| Crystal | Method | Remark | Valence offset (film less substrate) [eV] | Conduction offset (film less substrate) [eV] |
|---|---|---|---|---|
| silver metagermanate (010)/disilicon dinitride oxide (110) heterojunction | r2SCAN+rVV10 with HSE06 band edges | - | 1.06 | -4.35 |
| Si3Ge(112) [diamond structure (110)]/magnesium germanium phosphide (110) heterojunction | r2SCAN+rVV10 with dielectric-dependent hybrid r2SCAN band edges | not checked against measurements | 1.13 | -0.34 |
| zinc telluride (100)/bismuth oxychloride (001) heterojunction | r2SCAN+rVV10 with HSE06 band edges | - | 3.23 | 1.90 |
| lead selenide (100)/GST124(0001) heterojunction, fit 2 | r2SCAN+rVV10 with HSE06 band edges | - | 0.111 | 0.194 |
| zinc gallate (100)/cubic germanium telluride (100) heterojunction | r2SCAN+rVV10 with HSE06 band edges | - | -3.93 | 0.204 |
| rhombohedral indium monoselenide (0001)/arsenic telluride (100) heterojunction | r2SCAN+rVV10 with HSE06 band edges | - | -0.71 | -0.25 |
| cadmium telluride (110)/RbHoSe2(10-14) heterojunction | r2SCAN+rVV10 with HSE06 band edges | 4f levels left out | 0.222 | -1.05 |
| InGaP2(001) [zincblende (100)]/bismuth oxyfluoride (001) heterojunction | r2SCAN+rVV10 with HSE06 band edges | - | 3.14 | 0.721 |
| R-3c AlF3(10-14) on I-42d CuInSe2(110) | r2SCAN+rVV10 with HSE06 band edges | - | -6.91 | 3.09 |
| hexagonal boron nitride (0001)/SrBi2O4(100) heterojunction | r2SCAN+rVV10 with HSE06 band edges | - | -1.10 | 0.886 |
| aluminum nitride (10-10)/selenium(10-10) heterojunction | r2SCAN+rVV10 with HSE06 band edges | - | -1.48 | 2.59 |
| Cu2CdSnTe4(001)/Rb2CaH4(001) heterojunction | r2SCAN+rVV10 with HSE06 band edges | - | 1.79 | -2.13 |